Computed values

formula; symmetry; experimental value; theory; remark; formation energy [eV/atom]
KTlZn2F6; Fm-3m; -; optB88-vdW; -; -2.59
RhCuSi; P4/nmm; -; r2SCAN; -; -0.53
Al2MoO6; P42/mcm; -; r2SCAN; -; -2.61
BiScTe3; R3m; -; HSE06; -; -0.83
VP2O7; P21; -; r2SCAN+U; -; -2.46
HfAu; P4/nmm; -; r2SCAN; -; -0.58
Ti2InGa; P4/mmm; -; r2SCAN; -; -0.40
Sc4MgIr5; P4/mmm; -; r2SCAN; -; -0.99
RbYTe4; P4/nbm; -; r2SCAN+rVV10; -; -1.11
Be2SnPbSb4; I-4; -; HSE06; -; 0.01
Mn3Al4Si2; C2; -; r2SCAN; -; -0.21
HfSnS4; P2/m; -; HSE06; doubtful: it includes the strain energy of another functional's geometry; -1.03
CsAuF4; Immm; -; WC; -; -1.82
KNpGeBr6; P-31c; -; r2SCAN+U; -; -1.50
tetragonal WSi2; I4/mmm; formation enthalpy -91.8 kJ/mol; MS2; -; -0.21
HfTaSi; Ima2; -; HSE06; doubtful: it includes the strain energy of another functional's geometry; -0.72
Ti3Pd3Ge2Si; P-62m; -; r2SCAN; -; -0.77
BaAu2As2; P21/m; -; optB86b-vdW; doubtful: it includes the strain energy of another functional's geometry; -0.58
Cd3HfRh8; P3m1; -; HSE06; doubtful: it includes the strain energy of another functional's geometry; -0.32
ordered AuIn0.5Ga0.5SeTe; C2; -; PBEsol; -; -0.21
Rh2Al2Bi; P3m1; -; r2SCAN+rVV10; -; -0.89
La8P3Te4S; R-3m; -; r2SCAN+rVV10; -; -1.98
SrPtAu2In; Imm2; -; r2SCAN; -; -0.63
BaMnPdAs2; I-4m2; -; r2SCAN; -; -0.87